We ran HSE06, on the structure from r²SCAN+U, of the electrons alone, at long wavelengths on strontium nickel oxide (SrNi4O8) (space group R-3m) and found that its n (HSE06) is 2.414 and its birefringence at the HSE06 level is 1.042. When Ta2YO5N (space group Pc) is calculated with HSE06, on the structure from HSEsol, of the electrons alone, at long wavelengths, the n (HSE06) is 2.231 and the birefringence at the HSE06 level is 0.036.